Calculated properties

With r2SCAN+U, we obtain for cubic ScCrO3 (P213, #198) a density of states effective mass for electrons of 10 m_0, an effective density of states in the conduction band at 300 K of 8.5e+20 cm⁻³, an energy difference from the first conduction band to the next with the same spin of 0.01 eV, a mh* of 10 m_0, a hole density-of-states effective mass of 13 m_0 and an effective density of states at the valence band edge at 300 K of 1.2e+21 cm⁻³.

With r2SCAN, we obtain for cubic MgNbRuAl (F-43m, #216) an electron effective mass m* of 0.32 m_0.

With PBEsol, we obtain for Sb substituting for Sn (site 2 of 4) in Sn4SiGe5 (Cm) (1 in 12) an energy of substitution of 0.6 eV.

With r2SCAN, we obtain for Zn4MnTe5 (Cm) a mean-field transition temperature TMF of 132 K and a Curie–Weiss θ of -141 K.

With r2SCAN, we obtain for tetragonal In2GaBAs4 (I-42m, #121) a crystal density of 5.559 g/cm^3, an average nearest-neighbor distance of 2.301 Å, a unit cell dimension a of 5.628 Å, a cell parameter along the c axis of 11.50 Å and a mean bond length between the B site and its 4 nearest neighbours of 2.133 Å.

Calculations on trigonal ordered Mg0.5Zn0.5S (P3m1, #156) with r2SCAN yield a spontaneous polarization of 59.8 μC cm⁻², a switching energy barrier ΔE (upper limit) of 117 meV per atom, an upper bound on the polar well depth of 117 meV per atom, an upper limit on the intrinsic ferroelectric switching field Esw of 31.4 MV/cm and an energy of the nonpolar reference structure relative to the polar phase of 117 meV per atom.

Calculations on hexagonal Th8PaNi18Ir27 (P6/mmm, #191) with r2SCAN yield a net magnetization of 0.0 Bohr magnetons per atom.

Calculations on rhombohedral HfNbC2 (R-3m, #166) with LDA yield an average volume per atom of 11 Å3/atom.

With r2SCAN, we obtain for Ti6Mn5Ru (Immm) a crystal density of 6.57 g/cm^3.

Calculations on rutile VO2 with PBEsol yield a wavenumber of the lowest-lying optical phonon at the Brillouin zone centre (negative if imaginary) of -245.3 cm-1.

With r2SCAN, we obtain for cubic Ag3Sn (Fm-3m, #225) (remark: elastically unstable) a C11 of 85.6 GPa, a C12 of 87.9 GPa and a C44 of 44.1 GPa.

Calculations on monoclinic Ca4Te3I2 (C2/m, #12) with r2SCAN+rVV10 yield an average Bader volume per Ca atom of 14.8 Å^3, an average Bader volume per Te atom of 51.4 Å^3 and an average Bader volume per I atom of 51.7 Å^3.

With PBEsol, we obtain for hexagonal Ti4ZnSiC2 (P-6m2, #187) a c33 of 276.2 GPa, a c44 of 85.56 GPa, an isotropic Poisson ratio (VRH) of 0.233, a polycrystalline longitudinal sound velocity of 7.576 km/s, a transverse acoustic velocity vT in polycrystalline form of 4.471 km/s and a Debye temperature from elastic constants of 627.4 K.

With PBEsol+DMFT, we obtain for Mn7NiN2 (P4/mmm) (on the lattice of Mn7PdN2) a calculated band gap of 0.0 eV.

With r2SCAN, we obtain for orthorhombic CaPdSn2 (Cmcm, #63) a PDOS(EF) of calcium 3d orbitals per eV per atom of Ca of 0.27, a PDOS(EF) of palladium 4d orbitals per eV per atom of Pd of 0.15, a PDOS(EF) of tin 5s orbitals per eV per atom of Sn of 0.067 and a PDOS(EF) of tin 5p orbitals per eV per atom of Sn of 0.29.

With r2SCAN, we obtain for tetragonal Zr2FeRu5B2 (P4/mbm, #127) an ωp of 2.39 eV, an rms electron group velocity at EF of 2.58 ×10⁵ m/s, a figure of merit ρ0λ of 23.9 ×10⁻¹⁶ Ω m², a plasma frequency along the direction where it is lowest of 2.08 eV, a Drude plasma energy (maximum over directions) of 2.92 eV and a ρ × λ (best axis) of 16.6 ×10⁻¹⁶ Ω m².

With r2SCAN+rVV10 shifted to the HSE06 gap, we obtain for triclinic GeCPH6Cl3 (P1, #1) a lowest photon energy with direct absorption coefficient α_dir ≥ 1 μm⁻¹ of 4.05 eV, a calculated energy difference ΔE (absorption onset minus band gap) of 0.06 eV, a lowest photon energy with direct absorption coefficient α_dir ≥ 10 μm⁻¹ of 4.27 eV, an α_direct at λ = 589 nm of 0.00 per μm and an ideal solar cell efficiency η (thickness L = 0.5 μm, direct absorption) of 0.0 %.

Calculations on monoclinic Cs2Ag2ThSe4 (C2/m, #12) with r2SCAN+rVV10 yield an E above hull of 0.0 meV per atom, a cohesive energy Ec of 4.12 eV per atom, a crystal density of 6.25 g/cm^3 and an E_form (SOC) of -1.330 eV per atom.

Calculations on orthorhombic BaNb2O6 (C2221, #20) with r2SCAN yield a degree of cancellation of the positive thermal expansivity contribution by negative-γ phonon modes at T = 300 K (r2SCAN meta-GGA) of 3 %, a fully quasi-harmonic mean linear thermal expansivity at T = 300 K computed with r2SCAN of 9.9 ppm/K and a mean (∂P/∂T)_V (300–1000 K, r2SCAN) of 2.78 MPa/K.

Calculations on orthorhombic NbPdSi (Pnma, #62) with r2SCAN yield a Pd–Si nearest-neighbor distance of 2.42 Å and a Nb–Si nearest-neighbor distance of 2.69 Å.

Calculations on monoclinic MgPbSn4Se6 (P2/m, #10) (applied [001]–[010] shear of +3.6%) with r2SCAN yield an average nearest-neighbor distance of 2.876 Å, a distance from magnesium to the closest atom in its first coordination shell of 2.790 Å and a longest Mg bond length in the first coordination shell of 2.965 Å.

Calculations on tetragonal Ga2TeSe4 (I4/m, #87) (600 K) with r2SCAN+rVV10 yield a lattice thermal conductivity κL in the a direction of 1.9 W/(m K), a lattice thermal conductivity along the b axis of 1.9 W/(m K) and a phonon thermal conductivity parallel to c of 3.0 W/(m K).

Calculations on monoclinic C14H17NO3 (Cc, #9) with r2SCAN+rVV10 yield a b-axis hole effective mass of 1.9 m_0 and an a-axis hole mass mh,a of 6.8 m_0.

With r2SCAN, we obtain for Mg4GaSi3 (Pmm2) an average Bader charge of Mg of 1.58 e, an average Bader charge of Ga of -1.42 e and an average Bader charge of Si of -1.64 e.